## monoclinic RhInSn3 [C2/m, no. 12]
r²SCAN results
L* (CIELAB colour): 85
CIE a*: -1
b* value: 2
C* value in CIELAB color space: 2